Compound  Space group  System  Theory  Remark  Result  measured
FeIr5  P-62m  -  r2SCAN  -  Fe 3d projected DOS at the Fermi level (states/eV per Fe atom) 0.63; Ir 5d projected DOS at the Fermi level (states/eV per Ir atom) 1.01  -
TiSe3  P21/m  -  r2SCAN+D3(BJ)  -  volume 21.6 Å3/atom  -
scandium indium gallium sulfide (Sc6In2GaS3)  C2/m, monoclinic  -  PBEsol  -  E_form -1.26 eV/atom  -
Ti3V3MoFe intermetallic  R-3, rhombohedral  periodic 2/2 multilayer  HSE06  -  E_form 0.20 eV/atom  -
NbTe2 in contact with Si(110)  -  -  r2SCAN  -  specific interface energy γ_i 1.01 J/m^2  -
CaZrIr2Al  I-4m2  -  r2SCAN  -  electronic DOS at the Fermi energy 0.49 per eV per atom  -
Y2HfAu6  C2/m  -  r2SCAN  -  4d-projected electron count per Y site in the occupied bands 2.3; yttrium 4d band centre (filled states only, Fermi level at zero) -2.98 eV; 5d-projected electron count per Hf site in the occupied bands 3.0; hafnium 5d band centre (filled states only, Fermi level at zero) -3.11 eV; 5d-projected electron count per Au site in the occupied bands 9.6; gold 5d band centre (filled states only, Fermi level at zero) -4.97 eV  -
GaAl3PBi3  Cm, monoclinic  -  PBEsol  -  E_form 0.00 eV/atom  -
hcp Co  P6_3/mmc, hexagonal  at 300 kelvin  r2SCAN  metallic, and in good metals electrons carry most of the heat; the lattice part leaves out scattering by electrons, so may be too high  κ_L 23 W/mK; lattice contribution to thermal conductivity in the isotopically pure limit 23 W/mK; lattice thermal conductivity of a polycrystal with 100 nm grains 19 W/mK; lattice thermal diffusivity α_L 6.5 mm²/s; isochoric volumetric heat capacity 3.61 MJ/(m³ K); heat-capacity-weighted anharmonic linewidth-to-frequency ratio in percent 1.2  thermal conductivity 99.2 W/(m K) (near room temperature)
potassium zinc indium chloride (KZnInCl4)  P2_1/m, monoclinic  -  r2SCAN+rVV10  -  average volume of potassium atoms by Bader partitioning 21.1 Å3; average volume of zinc atoms by Bader partitioning 12.0 Å3; average volume of indium atoms by Bader partitioning 30.5 Å3; average volume of chlorine atoms by Bader partitioning 32.1 Å3  -
ordered Zn0.75Cd0.25S0.25Se0.75  R3m, rhombohedral  -  PBEsol  -  E_form -0.44 eV/atom  -
Li7NbO6  R3  -  r2SCAN  -  phonon frequency ω of the mode with the highest Raman intensity 738 1/cm; percentage share of the strongest Raman line in the spectrum's area 37; Raman scattering efficiency of the most intense mode 92 ×10⁻⁹ per cm per sr; Raman scattering efficiency dS/dΩ summed over all modes 250 ×10⁻⁹ per cm per sr; average high-frequency dielectric constant ε_∞ 3.39  -
KU2Se6  Immm  -  r2SCAN+rVV10  -  ρ_calc 6.73 g/cc  -
La3Cu3Ga intermetallic  Cmcm, orthorhombic  -  r2SCAN  -  small-sphere absorption in water over the 400–700 nm range 23 μm²/μm³; small-sphere absorption in water over the 700–1350 nm range 4.2 μm²/μm³  -
potassium sodium chromium hydride (K2NaCrH6)  Fm-3m, cubic  -  r2SCAN  -  mean-field ordering temperature 7.0 K; Weiss temperature θ_W -21 K; bandwidth of spin-wave excitations 2.4 meV; maximum spin wave speed c_max 1.5 km s⁻¹; lowest magnon propagation speed 0.10 km s⁻¹  -
Ca2Rh3PdSn4  P-4m2  -  r2SCAN  -  reflectivity at 450 nm 44 %; reflectivity at 550 nm 56 %; reflectivity at 633 nm 62 %; reflectivity at 650 nm 64 %  -
TaNi3Al2 intermetallic  P4/mmm, tetragonal  -  PBEsol  -  E_form -0.52 eV/atom  -
Ca5N2S2  C2/m, monoclinic  -  HSE06  -  calculated bandgap energy 2.42 eV  -
sodium scandium bromide (Na2ScBr5)  Cmcm, orthorhombic  -  HSE06  -  calculated bandgap energy 4.14 eV  -
V5Ga4 intermetallic  P6_3/mcm, hexagonal  -  r2SCAN  metallic, and in good metals electrons carry most of the heat  Pugh ratio (K/G) 1.16; longitudinal elastic wave velocity (v_l) 5.69 km s⁻¹; sound velocity v_T (shear mode) 3.60 km s⁻¹; Debye-averaged speed of sound 3.97 km s⁻¹; θ_Debye 486 K; minimum lattice contribution to the thermal conductivity 1.2 W/mK  -
La2PdCu3P4  P-4m2  -  r2SCAN  -  compression modulus 117 GPa  -
Zr4S2Se5Te  P3m1  +1.5% biaxial strain in the (0001) plane  r2SCAN+rVV10  -  calculated bandgap energy 0.00 eV  -
potassium aluminum bromide (KAl2Br8)  P-1, triclinic  -  r2SCAN+rVV10  -  m_e* at 6° from c 19 m_e  -
ordered Mg0.2Cd0.8S0.4Te0.6  R3m, rhombohedral  zinc on the cadmium site (site 3 of 4), doped with 8.33% zinc  HSEsol  -  calculated maximum gap around the Fermi energy 0.778 eV; calculated electronic gap between occupied and empty levels 0.778 eV  -
manganese iron iridium silicide (MnFe4IrSi2)  P-4m2, tetragonal  -  r2SCAN  -  V_zz at the Mn nucleus 1.01 ×10²¹ V/m²; Mn-site field-gradient asymmetry parameter 0.00; Mn NQCC (absolute value) 8.03 MHz; maximum manganese nuclear quadrupole resonance (NQR) frequency 2.41 MHz; V_zz at the Si nucleus 0.04 ×10²¹ V/m²; Si-site field-gradient asymmetry parameter 0.93  -
Pt3Zn in contact with SiGe(001)  -  -  r2SCAN  -  specific interface energy γ_i -1.08 J/m^2  -
indium aluminum chromium selenide (In2AlCrSe6)  C2/c, monoclinic  -  r2SCAN  -  elastic stiffness C44 38.4 GPa; elastic stiffness C55 25.5 GPa; elastic stiffness C66 17.1 GPa; elastic stiffness C15 1.6 GPa; elastic stiffness C25 11.3 GPa; elastic stiffness C35 -10.5 GPa  -
MgP2O6  C2/c, monoclinic  native magnesium interstitial, in the growth environment that most promotes this defect  r2SCAN with HSE06 band edges  further charges may be stable  formation energy for E_F in the middle of the band gap 3.23 eV  -
cesium potassium cobalt bromide (CsKCoBr4)  P2_1/m, monoclinic  -  r2SCAN+U+rVV10  -  volume 34.0 Å3/atom  -
Sr2PdGe3  Fmmm  -  r2SCAN  -  calculated bandgap energy 0.00 eV  -
Ag2Zr(SeO3)2F2  Cmce, orthorhombic  zirconium on the silver site, 8d: 0.22, 0, 0  DD-RSH-CAM  further charges may be stable  (3+/+) thermodynamic transition level above the valence band edge 2.78 eV; (3+/+) thermodynamic transition level below the conduction band edge 2.76 eV  -
spinel ZnCo2O4  -  -  r2SCAN+U  -  Pugh ratio (K/G) 2.43; longitudinal elastic wave velocity (v_l) 7.54 km s⁻¹; sound velocity v_T (shear mode) 3.89 km s⁻¹; Debye-averaged speed of sound 4.35 km s⁻¹; θ_Debye 614 K; minimum lattice contribution to the thermal conductivity 1.9 W/mK  -